Calculated properties

Ba2CaInTe5 (Cmc21)
functional: r2SCAN+rVV10
density of states at the Fermi energy including spin-orbit interaction: 0.43 per eV per atom

VNiRuPt (Pmmm)
functional: r²SCAN
density of states at the Fermi energy including spin-orbit interaction: 0.61 per eV per atom
binding energy per atom relative to free atoms (SOC included): 5.45 eV per atom

orthorhombic Ba4GaBi8 (Pmm2)
functional: r2SCAN+rVV10
density of states at the Fermi energy including spin-orbit interaction: 0.40 per eV per atom

Mg5Hg3 (P63/mcm)
functional: r²SCAN
density of states at the Fermi energy including spin-orbit interaction: 0.26 per eV per atom

cubic Ta4Ir2N (Fd-3m)
functional: r²SCAN
density of states at the Fermi energy including spin-orbit interaction: 0.82 per eV per atom
binding energy per atom relative to free atoms (SOC included): 7.61 eV per atom

tetragonal V2Rh9Ir (P4/mmm)
functional: r²SCAN
density of states at the Fermi energy including spin-orbit interaction: 0.88 per eV per atom
binding energy per atom relative to free atoms (SOC included): 5.51 eV per atom

orthorhombic Ba2ScSnSe5 (Cmc2_1)
functional: r2SCAN+rVV10
density of states at the Fermi energy including spin-orbit interaction: 0.33 per eV per atom

cubic TaFeRhZn (F-43m)
functional: r²SCAN
density of states at the Fermi energy including spin-orbit interaction: 0.59 per eV per atom
binding energy per atom relative to free atoms (SOC included): 4.99 eV per atom